Computed values

Within r²SCAN, Ti₂Fe₃Al in P6₃/mmc, #194 is found to have a λ_dip (reflectance) of 440 nm and a dip reflectance of 54 %. Y₂MgTiN in P4/mmm, #123 was studied in r²SCAN, where its λ_dip (reflectance) equals 600 nm and its dip reflectance equals 45 %. Sc₅Ni₂Ru in I4/mcm, #140 was studied in r²SCAN, where its λ_dip (reflectance) equals 530 nm and its dip reflectance equals 51 %. Within r²SCAN, La₂Ag₃ZnGa₄ in P4̄m2, #115 is found to have a λ_dip (reflectance) of 400 nm and a dip reflectance of 43 %.